{"compound": "Mg2Ru2Sn", "system": "film with its surfaces parallel to the (100) planes, film thickness ~10 Å, plane indexed on the ordered lattice, Zn replacing the outermost Mg atoms", "method": "PBEsol+DMFT", "electronic heat capacity coefficient γ [mJ/(mol K²)]": 23.185}
{"compound": "Co7In", "space_group": "Fm-3m, cubic", "method": "PBEsol+DMFT", "electronic heat capacity coefficient γ [mJ/(mol K²)]": 149.52}
{"compound": "L10 VPt", "system": "under biaxial strain of -1% in the (001) plane", "method": "PBEsol+DMFT", "electronic heat capacity coefficient γ [mJ/(mol K²)]": 4.338}
{"compound": "NbCo2Pt", "space_group": "Fm-3m, cubic", "method": "PBEsol+DMFT", "electronic heat capacity coefficient γ [mJ/(mol K²)]": 41.28}
{"compound": "HfVSe2Te2", "space_group": "P3m1, trigonal", "system": "P = 1.5 GPa", "method": "PBEsol+DMFT", "electronic heat capacity coefficient γ [mJ/(mol K²)]": 38.502}
{"compound": "HfMoNb", "space_group": "P4/nmm, tetragonal", "method": "PBEsol+DMFT", "electronic heat capacity coefficient γ [mJ/(mol K²)]": 8.961}
{"compound": "LaFe2Ga2", "space_group": "I4/mmm", "method": "PBEsol+DMFT", "electronic heat capacity coefficient γ [mJ/(mol K²)]": 158.40}
{"compound": "TaMoIr10", "space_group": "C2/m, monoclinic", "method": "PBEsol+DMFT", "electronic heat capacity coefficient γ [mJ/(mol K²)]": 17.76}
{"compound": "Ni2AgSi", "space_group": "P4/mmm, tetragonal", "system": "(1 1 0) slab, 3.9-Å-thick slab", "method": "PBEsol+DMFT", "electronic heat capacity coefficient γ [mJ/(mol K²)]": 6.512}
{"compound": "Mn4SiC2As", "space_group": "P-6m2, hexagonal", "method": "PBEsol+DMFT", "remark": "not the ground state", "electronic heat capacity coefficient γ [mJ/(mol K²)]": 94.72}
{"compound": "LiPd2Sb", "space_group": "Fm-3m, cubic", "method": "PBEsol+DMFT", "electronic heat capacity coefficient γ [mJ/(mol K²)]": 3.428}
{"compound": "HfRu2Sb2", "space_group": "I4/mmm, tetragonal", "method": "PBEsol+DMFT", "electronic heat capacity coefficient γ [mJ/(mol K²)]": 5.870}